MACE-MPA-0 (machine-learned potential) predicts that Hg2SrO3 [Immm, orthorhombic] has a shear modulus (VRH average) of 22.94 GPa, a Young's modulus (Voigt–Reuss–Hill average) of 63.22 GPa, a ν (Hill average) of 0.378, a speed of sound (longitudinal, polycrystalline) of 3.598 km s⁻¹, a polycrystalline shear wave velocity of 1.594 km s⁻¹ and a θD^el of 210.6 K.
PET-MAD-S 1.6 (machine-learned potential) gives Sn3Si4 [R-3m, rhombohedral] a shear modulus (VRH average) of 32.33 GPa, a Young's modulus (Voigt–Reuss–Hill average) of 82.51 GPa, a C11 of 109.7 GPa, a C12 of 41.29 GPa, a C13 of 32.93 GPa and a C33 of 119.5 GPa.
SevenNet-0 (machine-learned potential) gives Lu2Si2S7 [C2/m, monoclinic] a shear modulus (VRH average) of 22.12 GPa, a Young's modulus (Voigt–Reuss–Hill average) of 58.41 GPa, a ν (Hill average) of 0.321, a speed of sound (longitudinal, polycrystalline) of 4.618 km s⁻¹, a polycrystalline shear wave velocity of 2.374 km s⁻¹ and a θD^el of 273.4 K.
DFT (PBEsol) predicts that Cu2CdSiSe2Te2 [Fmm2] has a shear modulus (VRH average) of 23.65 GPa, a Young's modulus (Voigt–Reuss–Hill average) of 62.88 GPa, a ν (Hill average) of 0.330, a speed of sound (longitudinal, polycrystalline) of 4.019 km s⁻¹ and a polycrystalline shear wave velocity of 2.026 km s⁻¹.